formula & symmetry & functional & result \\
\hline
MgCd3S4 & P-4m2 & r2SCAN & unit-cell volume 197.9 Å³; number of formula units Z 1; volume per atom 24.74 Å³ \\
Ca6Ni2Ag & Immm, #71 & r2SCAN & unit cell volume (Z = 4) 1015 Å³; volume per atom 28.19 Å³ \\
AuHg2AlSe4 & I-42m & PBEsol & cell volume (Z = 2) 421.8 Å³; volume per atom 26.36 Å³ \\
In2AlP3 & Cm, #8 & PET-OMat-S+D3(BJ) (machine-learned potential) & unit cell volume 566.5 Å³; number of atoms in the cell 24 \\
Ga4AlAs5 & Imm2 & r2SCAN & cell volume 455.6 Å³; number of formula units Z 2 \\
CsCl-type AuMg & - & PBE & unit cell volume (Z = 1) 36.03 Å³ \\
Pb2MgWO6 & P21/c, #14 & PBEsol & unit-cell volume (20 atoms) 251.9 Å³ \\
Au2Al & Fmmm & PBEsol & unit cell volume (Z = 4) 193.5 Å³ \\
BaMoP2O8 & P-3m1, #164 & PBEsol & conventional cell volume 174.0 Å³; number of formula units Z 1; volume per atom 14.50 Å³ \\
Co2Ge3O8 & Pmn21, #31 & r2SCAN+U & cell volume 268.8 Å³; number of atoms in the cell 26 \\
Tl2PtBr5F & I4mm & r2SCAN & conventional cell volume (Z = 2) 527.6 Å³ \\
Rb2KFeF5 & P4/mbm, #127 & PBE+U & cell volume V 369.5 Å³; number of formula units Z 2; volume per atom 20.53 Å³ \\